Calculated properties

1. In₅GaAl₂As₈ (Amm2, orthorhombic): r2SCAN meta-GGA unit cell volume 839.0 Å³, number of formula units Z 2